Computed values

Ba₂Ag₂SbAs (P6̄m2) | HSE06 | computed lowest direct bandgap: 0.45 eV | computed fundamental gap including spin–orbit effects: 0.30 eV | computed smallest same-k valence-to-conduction gap with SOC: 0.30 eV
WRh₄Al₃ (P4/mmm) | PET-OMat-S (machine-learned potential) | formation energy from the elements: -0.83 eV/atom
orthorhombic WO₃ (Pbcn), fluorine substitutional on oxygen, defect on 8d at 0.22, 0.49, 0.01, under the growth conditions where it forms most easily | r2SCAN with HSE06 band edges (remark: further charges may be stable; Its formation energy is below zero at every Fermi level, so either the crystal takes up this defect in bulk, or a competing phase that would limit it isn't listed) | formation energy at the VBM for charge state +1: -2.87 eV
LaRu₂GeAs (I4mm) | r2SCAN | magnitude of the Ru quadrupole coupling constant: 13.4 MHz | highest pure quadrupole resonance frequency of ruthenium: 3.64 MHz | Vzz(Ge): 10.2 ×10²¹ V/m² | η of the EFG at Ge: 0.00 | magnitude of the Ge quadrupole coupling constant: 48.3 MHz | highest pure quadrupole resonance frequency of germanium: 8.05 MHz
YbB₂O₄ (Pbcn) | r2SCAN | Vzz(B): 2.46 ×10²¹ V/m² | η of the EFG at B: 0.54 | magnitude of the B quadrupole coupling constant: 2.41 MHz | highest pure quadrupole resonance frequency of boron: 1.27 MHz
MnP₂O₆ (C2/c), T/K = 300 | r2SCAN+U | κ_lat (a axis): 0.90 W m-1 K-1
Hf₃Zr₄Co₂ (C2/m) | r2SCAN | Hf 5d PDOS at EF (states/eV/Hf atom): 0.66 | Zr 4d PDOS at EF (states/eV/Zr atom): 1.03 | Co 3d PDOS at EF (states/eV/Co atom): 0.51
CoNi3Si4 (Pmc21), -4.5% biaxial strain in the (001) plane, other dimensions held | r2SCAN | computed VBM–CBM gap: 0.00 eV
CaZrSb₂ (Cm) | SG4 | atomic volume: 27.5 Å³/atom
Hf₂VFeAl₂ (Amm2) | r2SCAN with spin–orbit coupling | V orbital moment for magnetization along the a axis: -0.047 μB
CuN₄H₁₂I₄ (C2/m) | r2SCAN+rVV10 | atomic volume: 14.9 Å³/atom
HfSeH₂ (R3̄m), neutral lithium interstitial defect, 32-site supercell | r2SCAN+D3(BJ) | largest displacement of a host atom: 0.046 Å
Ti₅Te (P6̄2m) | r2SCAN | DOS at EF with SOC: 1.03 per eV per atom
CaZnCuGe₂ (I4̄m2) | PBEsol | atomic volume: 17.6 Å³/atom
BaSrLaTaO₆ (Cm), uniaxial [001] strain of +3%, laterally clamped | PBEsol (remark: doubtful) | mh* (harmonic average over directions): 2.985 mₑ
SrMgLa2O5 (Immm) | TASK | mh* (harmonic average over directions): 1.520 mₑ
YIn₂ (I4₁/amd) | r2SCAN | color coordinate L*: 83 | CIELAB a*: 0.00 | CIELAB b* (+ yellow, − blue): 2 | C* value in CIELAB color space: 2
MgHfBr₆ (P3̄1c) | HSE06 | computed lowest direct bandgap: 4.34 eV
BaBiCuTe₃ (Pnma) | HSE06 | atomic volume: 32.6 Å³/atom
BaUO₄ (Pbcm) | r2SCAN | Vzz(Ba): 4.51 ×10²¹ V/m² | η of the EFG at Ba: 0.64 | magnitude of the Ba quadrupole coupling constant: 25.8 MHz | highest pure quadrupole resonance frequency of barium: 13.7 MHz | Vzz(U): 48.2 ×10²¹ V/m² | η of the EFG at U: 0.41
CoCu₅ (P4/mmm), uniaxial strain ε = +2.25% along [001] | TASK | density of states within about 0.2 eV of the Fermi energy: 0.404 states/eV per atom | electron spin polarization in an energy window around EF: -41.25 % | largest single-site spin moment (m_max): 2.013 μB
Ca4Te3I2 (C2/m) | r2SCAN+rVV10 | mean Bader charge on calcium atoms: 1.49 e | mean Bader charge on tellurium atoms: -1.45 e | mean Bader charge on iodine atoms: -0.80 e
CoPtCu₁₀ (C2/m), pressurized to 1.5 GPa | r2SCAN | density of states within about 0.4 eV of the Fermi energy: 0.337 states/eV per atom | electron spin polarization in an energy window around EF: -12.95 % | largest single-site spin moment (m_max): 1.897 μB
Fe₃OF₅ (Pmn2₁) | r2SCAN+U | Pugh's ratio B/G: 3.06 | longitudinal sound velocity vL: 6.40 km s⁻¹ | shear sound velocity: 3.05 km s⁻¹ | vm: 3.43 km s⁻¹ | Debye temperature (ΘD): 449 K | glass limit of κ_lat: 1.3 W m-1 K-1
Sc₄RuIr₂Sn (R3̄m) | r2SCAN | dip position in the reflection spectrum: 410 nm | reflectance at the dip: 37 %
ScP₅ (P2₁/m), T/K = 600 | r2SCAN | phonon frequency below which 50% of the heat is carried: 90 cm-1 | phonon frequency below which 90% of the heat is carried: 185 cm-1
YMgInS₄ (Imma), hydrogen interstitial defect | r2SCAN with HSE06 band edges | ε(0/+) − Ev: 1.70 eV | Ec − ε(0/+): 0.02 eV
PtS₂Cl₂ (C2/m), uniaxial [010] strain of +2.4%, laterally clamped | HSE06+D3 | computed VBM–CBM gap: 1.10 eV
scheelite-type KTcO₄ (I4₁/a) | HSE06 | net magnetic moment μ: 0.00 Bohr magnetons per atom
Ca₄Al₂Sn₅ (P2/m) | r2SCAN | smallest aluminum–aluminum separation d_min: 2.48 Å | Al–Sn nearest-neighbor distance: 2.66 Å | smallest tin–tin separation d_min: 2.87 Å | Ca–Sn nearest-neighbor distance: 3.32 Å
NaBeCrS3 (Cmcm) | r2SCAN | energy above the hull (EAH): 73 meV per atom | atomisation energy per atom: 4.05 eV/atom | density: 2.85 g/cm^3
Nb₄Ir₅Al (P4/mmm) | r2SCAN | DOS at EF with SOC: 0.65 per eV per atom | E_coh with spin-orbit coupling: 6.78 eV/atom